Computed values

Task: estimate the r²SCAN+rVV10 result for Hf2NbS8Ta (P3m1, trigonal).
Answer: volume of the unit cell (12 atoms) 250.7 Å³ and volume per atom 20.89 Å³

Task: estimate the r²SCAN+rVV10 result for Fr2MnVS4 (C2/c).
Answer: volume of the unit cell 978.6 Å³ and number of formula units Z 4

Task: estimate the r2SCAN result for Al6LaPt3 (P2_1/m, monoclinic).
Answer: unit cell volume 364.2 Å³ and number of atoms in the cell 20

Q: What does r²SCAN+U give for CuCo2O4 (Imma)?
A: The unit cell volume (Z = 4) is 273.8 Å³.

Q: What does SevenNet-l3i5 (machine-learned potential) give for lithium metathioborate (LiBS2) (P3m1, trigonal)?
A: The cell volume V is 60.18 Å³, the number of formula units Z is 1 and the volume per atom is 15.04 Å³.

Q: What does PBEsol give for Cd2Hg2MgS5 (Imm2, orthorhombic)?
A: The cell volume is 490.0 Å³ and the number of formula units Z is 2.

Q: What does r2SCAN give for Mo3Si4Y2 (P2_1/c, monoclinic)?
A: The cell volume (Z = 2) is 301.9 Å³ and the volume per atom is 16.77 Å³.

Task: estimate the LAK result for BaGa3Rh (I4mm, tetragonal).
Answer: volume of the unit cell (10 atoms) 227.5 Å³ and volume per atom 22.75 Å³

Task: estimate the HSE06 result for AgBC4P4 (P-43m).
Answer: cell volume V (10 atoms) 278.2 Å³ and volume per atom 27.82 Å³

Q: What does rev-vdW-DF2 give for HfReS2Se2 (P3m1)?
A: The unit cell volume (6 atoms) is 126.3 Å³.

Task: estimate the PBE+D3 result for cubic cerium dioxide.
Answer: unit cell volume (Z = 4) 160.3 Å³

Task: estimate the PET-MAD-S 1.6+D3(BJ) (machine-learned potential) result for S2SeTeZn4 (Cm, monoclinic).
Answer: conventional cell volume 352.4 Å³ and number of formula units Z 2